Simulation summary

r2SCAN predicts that trigonal Nb5LiC4O2 [P-3m1, no. 164] has a volume of the unit cell (Z = 1) of 130.8 Å³. HSE06 predicts that trigonal Ba2SH2 [P-3m1, no. 164] has a unit-cell volume (5 atoms) of 128.4 Å³. rigid-ion Morse (force field) gives tetragonal Sn2TiZrBa4O12 [I4/mmm, no. 139] a volume of the conventional unit cell of 555.3 Å³, a number of formula units Z of 2 and a volume per atom of 13.88 Å³. r2SCAN+D3(BJ)-ATM gives monoclinic GeHfO4 [P2_1/c, no. 14] a unit cell volume (12 atoms) of 129.8 Å³. MACE-MPA-0 (machine-learned potential) gives cubic Re3Si [Pm-3n, no. 223] a unit cell volume (Z = 2) of 113.3 Å³. PBEsol gives tetragonal Ga2Ti6C [P4/mmm, no. 123] a unit cell volume of 132.6 Å³, a number of formula units Z of 1 and a volume per atom of 14.73 Å³. PBEsol gives orthorhombic PbAg2SrGe [Imm2, no. 44] a unit cell volume (Z = 2) of 236.1 Å³. PBEsol predicts that rhombohedral BiInCs2I6 [R-3, no. 148] has a unit-cell volume (hexagonal axes, 30 atoms) of 1411 Å³. PBEsol gives rhombohedral ordered GeSe0.5Te0.5 [R3m, no. 160] a conventional cell volume (hexagonal axes, 12 atoms) of 285.8 Å³. r2SCAN+D3(BJ) predicts that orthorhombic WSSe [Pnnm, no. 58] has a unit cell volume (12 atoms) of 231.4 Å³. MACE-MPA-0 (machine-learned potential) predicts that SrPbF4 [R-3m] has a unit cell volume (hexagonal axes, Z = 3) of 314.9 Å³. r2SCAN gives monoclinic TaTi2C [P2_1/m, no. 11] a unit cell volume (Z = 20) of 1151 Å³. PBEsol+D3 gives tetragonal MgNa2GeS4 [I-42m, no. 121] a cell volume of 314.2 Å³ and a number of formula units Z of 2. r2SCAN predicts that trigonal GaZnPS [P3m1, no. 156] has a unit cell volume of 239.9 Å³ and a number of atoms in the cell of 12. PET-MAD-S 1.6 (machine-learned potential) predicts that zinc-blende BeTe has a volume of the unit cell (8 atoms) of 181.3 Å³. r2SCAN+rVV10 gives Cu2CdSnTe3S [Cm] a volume of the conventional unit cell (Z = 2) of 436.8 Å³ and a volume per atom of 27.30 Å³. PET-MAD-S 1.6 (machine-learned potential) predicts that monoclinic Y2GaScInN5 [Cm, no. 8] has a cell volume of 309.3 Å³ and a number of formula units Z of 2. r2SCAN predicts that tetragonal UCaH5 [P4/mmm, no. 123] has a unit cell volume of 74.83 Å³, a number of atoms in the cell of 7 and a volume per atom of 10.69 Å³. PET-OMat-S (machine-learned potential) predicts that orthorhombic Al2Ti [Cmmm, no. 65] has a unit cell volume of 191.1 Å³ and a number of atoms in the cell of 12. MACE-MPA-0 (machine-learned potential) predicts that rock-salt NaCl [Fm-3m] has a unit cell volume of 186.5 Å³ and a number of atoms in the cell of 8. PBEsol gives monoclinic HfTi2CrC4 [Cm, no. 8] a cell volume (Z = 2) of 160.8 Å³. MACE-MPA-0 (machine-learned potential) gives monoclinic SnSiGe2Se8 [C2, no. 5] a unit cell volume of 710.4 Å³ and a number of formula units Z of 2. r2SCAN predicts that tetragonal ZnHf4P [I422, no. 97] has a volume of the conventional unit cell of 221.6 Å³, a number of atoms in the cell of 12 and a volume per atom of 18.47 Å³. PBEsol gives hexagonal V6Ge2P [P-62m, no. 189] a volume of the unit cell of 118.0 Å³ and a number of formula units Z of 1. rigid-ion Morse (force field) gives BaSrTiSnO6 [Pmmm] a unit cell volume (10 atoms) of 130.8 Å³ and a volume per atom of 13.08 Å³. r2SCAN predicts that hexagonal PdLuB [P6_3/mmc, no. 194] has a unit-cell volume of 94.98 Å³ and a number of formula units Z of 2. HSE06 predicts that trigonal Ta2BaO6 [P-31m, no. 162] has a cell volume V (9 atoms) of 140.9 Å³ and a volume per atom of 15.66 Å³. PBEsol gives InGaO3 [R-3] a cell volume V (hexagonal axes, 30 atoms) of 335.9 Å³ and a volume per atom of 11.20 Å³. PBEsol gives tetragonal Ag2OsSc2 [I4/mmm, no. 139] a cell volume V of 172.4 Å³ and a number of atoms in the cell of 10. r2SCAN predicts that tetragonal LaNaGe2O6 [I-42m, no. 121] has a cell volume V (Z = 2) of 213.1 Å³. GAM predicts that rhombohedral FeBiO3 [R3c, no. 161] (remark: not the ground state; doubtful) has a unit cell volume (hexagonal axes) of 420.2 Å³ and a number of atoms in the cell of 30. r2SCAN predicts that tetragonal ZnPd2FeP [P4/nmm, no. 129] has a volume of the conventional unit cell (Z = 2) of 140.3 Å³ and a volume per atom of 14.03 Å³.